[r2SCAN] cubic MnRu2Ge [Fm-3m, cubic], (100)-oriented surface, outermost layer 2 Ru, subsurface MnGe and, on the other side, outermost layer MnGe, subsurface 2 Ru: mean specific surface energy = 2.59 J/m², mean tensile surface stress averaged over in-plane directions = 1.9 N/m
[r2SCAN+U] orthorhombic FeRb2F5 [Pnma, orthorhombic]: mean Fe spin magnetic moment including the spin polarization it induces = 5 Bohr magnetons
[r2SCAN+rVV10] trigonal PuNaKBr6 [P-31c, trigonal]: E above hull = 20 meV atom⁻¹, E_coh = 3.35 eV/atom, crystallographic density Dx = 4.11 g/cm³, formation energy E_f calculated with spin–orbit coupling (SOC) = -1.737 eV/atom
[r2SCAN] orthorhombic BiAg5Y6 [Immm, orthorhombic]: electron occupation of the 6p subshell per bismuth atom = 3.8, barycentre of the filled part of the Bi 6p band referenced to the Fermi energy = -3.22 eV
[HSE06] zinc-blende AlAs [F-43m], Be on Al's site next to Te on As's site: association energy for EF at the VBM (positive = bound) = 0.63 eV, association energy for EF at midgap (positive = bound) = 0.63 eV, association energy for EF at the CBM (positive = bound) = 0.63 eV, association energy for neutral pair from neutral constituents (positive = bound) = 2.72 eV
[r2SCAN] monoclinic AlAu6Hf [C2/m, monoclinic]: Au–Al nearest-neighbor distance = 2.71 Å, Hf–Au nearest-neighbor distance = 2.82 Å
[r2SCAN + SOC] ScCoCuSi2 [I-4m2]: orbital moment μL of Co for spins parallel to the c axis = 0.056 Bohr magnetons, orbital moment μL of Cu for spins parallel to the c axis = 0.005 Bohr magnetons, Co orbital moment for magnetization along the a axis = 0.041 Bohr magnetons, Cu orbital moment for magnetization along the a axis = 0.001 Bohr magnetons
[r2SCAN] rhombohedral BiLuO3 [R3c, rhombohedral]: rms atomic displacement of lutetium per Cartesian direction at 298 K = 0.076 Å, rms atomic displacement of bismuth per Cartesian direction at 298 K = 0.089 Å, rms atomic displacement of oxygen per Cartesian direction at 298 K = 0.098 Å
[r2SCAN] cubic dititanium carbide: relative volume increase due to zero-point motion = 0.52 % of volume, equilibrium volume at 300 K = 13.45 Å^3/atom, mass density at 300 K = 4.44 g/cm³, static bulk modulus B0 = 147 GPa, bulk modulus of elasticity at 0 K = 144 GPa, bulk modulus of elasticity at 300 K = 143 GPa
[r2SCAN] monoclinic Y6P3TeSe2 [C2/m, monoclinic] (remark: metallic, and in good metals electrons carry most of the heat): Pugh's ratio B/G = 1.52, longitudinal acoustic velocity = 5.44 km/s, transverse wave speed cT = 3.22 km/s, average sound velocity = 3.57 km/s, θ_Debye = 367 K, minimal lattice thermal conductivity (k_min) = 0.79 W m⁻¹ K⁻¹
[r2SCAN+rVV10] Hg2SeS [P-4m2]: crystallographic density Dx = 7.80 g/cm³, formation energy with respect to competing phases = 38 meV atom⁻¹, E_coh = 2.01 eV/atom, density of states at the Fermi level = 0.01 per eV per atom
[r2SCAN+U] triclinic V16Bi3O32 [P1, triclinic]: CBM effective mass = 3.30 m0
[r2SCAN+U] Li3Ni(CO3)(PO4) [P21/m]: C–O nearest-neighbor distance = 1.28 Å, P–O nearest-neighbor distance = 1.53 Å, Li–O nearest-neighbor distance = 1.89 Å, Ni–O nearest-neighbor distance = 2.00 Å
[r2SCAN] hexagonal InSrGe [P6_3/mmc, hexagonal]: unsigned quadrupole coupling constant (QCC) of Ge = 12.8 MHz, highest ν_NQR(Ge) = 2.14 MHz
[r2SCAN] GdLiO2 [R-3m]: volume = 15.7 Å^3/atom
[r2SCAN] cubic FeMn2Si [F-43m, cubic]: electronic density of states at the Fermi level N(EF) = 0.39 per eV per atom